Task: estimate the r2SCAN+U result for F7MnRbZr in #63.
Answer: net magnetic moment μ 0.00 μB per atom

Q: What does PBEsol give for Ni3PdPt4 in #139?
A: The net magnetic moment μ is 0.45 μB per atom.

Task: estimate the r²SCAN result for BaSr2Hf6N9 in P-31m.
Answer: net magnetic moment μ 0.00 μB per atom

Task: estimate the PBEsol result for Ge2Pd7V in #139.
Answer: net magnetic moment μ 0.13 μB per atom

Q: What does r²SCAN give for FePdSi in #129?
A: The net magnetic moment μ is 0.65 μB per atom.

Task: estimate the r²SCAN result for Er2Rh3Si in #166 (remark: 4f moments left out).
Answer: net magnetic moment μ 0.00 μB per atom

Q: What does TASK give for Au2Fe2O5Se2Sr3 in #139?
A: The net magnetic moment μ is 0.70 μB per atom.

Task: estimate the r²SCAN result for TiTaN in P4/nmm.
Answer: net magnetic moment μ 0.00 μB per atom